Simulation summary

r2SCAN+rVV10 gives Rb3KS2 (P-4m2) an isochoric specific heat capacity (298 K) of 0.405 J/(g K).
r²SCAN gives CuSiAsS (R3m) an isochoric specific heat capacity (298 K) of 0.441 J/(g K).
r2SCAN+rVV10 predicts that NbOBr2 (C2) has an isochoric specific heat capacity (298 K) of 0.331 J/(g K).
r²SCAN predicts that ZnGaAlF6 (P312) has an isochoric specific heat capacity (298 K) of 0.676 J/(g K).
r²SCAN predicts that Ba2La(CO3)3F (P21/m) has an isochoric specific heat capacity (298 K) of 0.437 J/(g K).
r²SCAN gives CaZrSi2O7 (C2) an isochoric specific heat capacity (298 K) of 0.617 J/(g K).
r2SCAN+rVV10 predicts that Bi3ScS6 (P21/m) has an isochoric specific heat capacity (298 K) of 0.270 J/(g K).
r²SCAN gives Ge2SiO6 (C2/c) an isochoric specific heat capacity (298 K) of 0.549 J/(g K).
r²SCAN predicts that CuZrF6 (P-1) has an isochoric specific heat capacity (298 K) of 0.631 J/(g K).
r²SCAN predicts that La7GdO12 (I212121) has an isochoric specific heat capacity (298 K) of 0.326 J/(g K).
r2SCAN+U predicts that Cr2P4O13 (P21/c) has an isochoric specific heat capacity (298 K) of 0.669 J/(g K).
r²SCAN predicts that CaPdF4 (I4/mcm) has an isochoric specific heat capacity (298 K) of 0.575 J/(g K).
r²SCAN gives LaTaN3 (Cm) an isochoric specific heat capacity (298 K) of 0.260 J/(g K).
r²SCAN gives ordered Cd0.5Zn0.5S (Cm) an isochoric specific heat capacity (298 K) of 0.378 J/(g K).
r²SCAN gives Sr2BN2I (P21/m) an isochoric specific heat capacity (298 K) of 0.348 J/(g K).
r²SCAN gives Ba2ScHO3 (I4mm) an isochoric specific heat capacity (298 K) of 0.376 J/(g K).
r2SCAN+rVV10 predicts that Ba2TeSe (R-3m) has an isochoric specific heat capacity (298 K) of 0.204 J/(g K).
r²SCAN predicts that CsIn3 (I-4m2) has an isochoric specific heat capacity (298 K) of 0.206 J/(g K).
r²SCAN predicts that wurtzite AlAs has an isochoric specific heat capacity (298 K) of 0.431 J/(g K).
r²SCAN predicts that La2Ta2O7F2 (C2/m) has an isochoric specific heat capacity (298 K) of 0.330 J/(g K).
r²SCAN gives alunite (KAl3(SO4)2(OH)6) an isochoric specific heat capacity (298 K) of 0.870 J/(g K).
r2SCAN+U predicts that Rb2MnF6 (Fm-3m) has an isochoric specific heat capacity (298 K) of 0.556 J/(g K).
r2SCAN+rVV10 gives TlCu(SO4)(OH) (P21/m) an isochoric specific heat capacity (298 K) of 0.390 J/(g K).
r²SCAN gives CaYCuTeS2 (Cmcm) an isochoric specific heat capacity (298 K) of 0.367 J/(g K).